{"compound": "Ag₅PdSn₂", "space_group": "R3m", "method": "DFT (PBEsol)", "density of states within about 0.2 eV of the Fermi energy [states/eV per atom]": 0.301}
{"compound": "Hf₄CoGa", "space_group": "I422", "method": "r²SCAN + spin-orbit coupling", "spin magnetization μ₀M [T]": 0.05}
{"compound": "LiYMo₃O₈", "space_group": "P3m1", "method": "r²SCAN+U", "ΔE to next VB (same spin) [eV]": 0.08}
{"compound": "MnB", "space_group": "Cmcm", "method": "DFT (PBEsol)", "spin-resolved e-ph coupling parameter λ (minority spin)": 0.42, "transport EPC parameter in the minority spin channel": 0.42}
{"compound": "HfTaTi₂N₄", "space_group": "Pmmm", "method": "r²SCAN+D3(BJ)-ATM", "density of states within about 0.2 eV of the Fermi energy [states/eV per atom]": 0.398}
{"compound": "SrCa₂Zn₆", "space_group": "P6/mmm", "method": "r2SCAN meta-GGA", "volume-normalised absorption cross-section of a small spherical particle in water over 400–700 nm [μm²/μm³]": 42, "volume-normalised absorption cross-section of a small spherical particle in water over 700–1350 nm [μm²/μm³]": 3.8}
{"compound": "LuB₂C₂", "space_group": "P4/mbm", "method": "r2SCAN meta-GGA", "plasma frequency [eV]": 5.3, "root-mean-square Fermi velocity [×10⁶ m/s]": 0.81, "ω_log [meV]": 34, "λ-weighted rms phonon frequency √⟨ω²⟩ [meV]": 51, "product λ⟨ω²⟩ of electron-phonon coupling strength and mean-square phonon energy [meV²]": 1500, "energy below which phonons contribute 50% of the EPC constant λ [meV]": 32}
{"compound": "GeTaTe4", "space_group": "Cmc21", "method": "r²SCAN+rVV10", "calculated electronic band gap [eV]": 0.00}
{"compound": "BaSrZn2", "space_group": "Pmc21", "method": "r2SCAN meta-GGA", "nearest-neighbour Zn–Zn distance [Å]": 2.51, "Sr–Zn nearest-neighbor distance [Å]": 3.30, "Ba–Zn nearest-neighbor distance [Å]": 3.40}
{"compound": "Li6HfTi2N6", "space_group": "P-3", "method": "r2SCAN meta-GGA", "formation enthalpy [eV atom⁻¹]": -1.26}
{"compound": "Dion–Jacobson layered perovskite RbCa₂Nb₃O₁₀", "method": "r2SCAN meta-GGA", "Rb 4p orbital occupancy per atom": 6.0, "VBM-referenced center of mass of the occupied Rb 4p partial DOS [eV]": -9.24, "Nb 4d orbital occupancy per atom": 2.6, "VBM-referenced center of mass of the occupied Nb 4d partial DOS [eV]": -3.83, "O 2p orbital occupancy per atom": 5.0, "VBM-referenced center of mass of the occupied O 2p partial DOS [eV]": -2.35}
{"compound": "Ba₂Bi₂O₇", "space_group": "Imma", "method": "GW (G0W0@r²SCAN)", "calculated electronic band gap [eV]": 1.64}
{"compound": "Y3Co2Si7", "space_group": "Amm2", "method": "r2SCAN meta-GGA", "bare intraband plasma frequency ħω_p [eV]": 3.65, "lowest unscreened intraband plasma energy over electric-field directions [eV]": 2.09, "lowest plasmon energy [eV]": 17.11, "fraction of incident sunlight absorbed by an opaque specimen [%]": 44, "luminous transmittance T_lum for a 10 nm thin film [%]": 18, "width of the hyperbolic region [eV]": 0.00}
{"compound": "Ba₂P₆O₁₇", "space_group": "P2₁", "method": "r²SCAN + spin-orbit coupling", "spin splitting ΔEVB [meV]": 0.00, "spin splitting of the conduction band [meV]": 0.00}
{"compound": "CaYPd8B2", "space_group": "P6/mmm", "method": "r2SCAN meta-GGA", "perceptual lightness L*": 81, "colour parameter a*": 1, "b* (CIELAB color)": 3, "C*": 4}
{"compound": "LaSbS2F2", "space_group": "Pmn21", "system": "+2.25% biaxial strain in the (001) plane", "method": "r2SCAN meta-GGA", "remark": "doubtful: two programs disagree under PBEsol", "shortest La–X distance (X in the first shell) [Å]": 2.378}
{"compound": "Rb₂LiBi", "space_group": "Cmcm", "method": "SevenNet-0+D3(BJ) (machine-learned potential)", "formation enthalpy [eV atom⁻¹]": -0.38}
{"compound": "ordered Mg₀.₂₅Cd₀.₇₅Br₂", "space_group": "R3̄m", "method": "r²SCAN+rVV10", "energy above hull (E_hull) [meV atom⁻¹]": 5, "energy of cohesion [eV atom⁻¹]": 2.68, "ρ [g/cm3]": 4.89}
{"compound": "zinc-blende BN", "system": "C_{B}-V_{N} complex", "method": "HSE06 hybrid DFT", "remark": "C_B–v_N(-2) can rearrange into a lower defect; the host may rearrange around C_B–v_N(-2); C_B–v_N can rearrange into a lower defect", "transition level ε(-2/0) measured from the VBM [eV]": 4.86, "transition level ε(-2/0) measured down from the CBM [eV]": 0.93}
{"compound": "C6H4F8N2O6", "space_group": "P-1", "system": "+0.8% biaxial strain in the (100) plane", "method": "GW (G0W0@HSE06)", "calculated minimum vertical band gap [eV]": 9.756}
{"compound": "CoPtNi₂Si₄", "space_group": "I4mm", "system": "under biaxial strain of -1.2% in the (001) plane", "method": "mTASK", "density of states within about 0.2 eV of the Fermi energy [states/eV per atom]": 0.251}
{"compound": "M-type HoTaO₄", "system": "Ta_{Ho} center", "method": "DD-RSH-CAM", "remark": "4f levels left out", "transition level ε(-2/-1) measured from the VBM [eV]": 6.12, "transition level ε(-2/-1) measured down from the CBM [eV]": 0.85, "transition level ε(-4/-2) measured from the VBM [eV]": 6.40, "transition level ε(-4/-2) measured down from the CBM [eV]": 0.57}
{"compound": "4H-SiC", "space_group": "P63mc", "system": "B on C's site next to a vacancy of C", "method": "r2SCAN meta-GGA", "remark": "at or just beyond a band edge in HSE06", "transition level ε(-2/-1) measured from the VBM [eV]": 2.68}
{"compound": "SrLa₂Zn₉", "space_group": "R3̄m", "method": "r2SCAN meta-GGA", "volume per atom [Å^3/atom]": 19.7}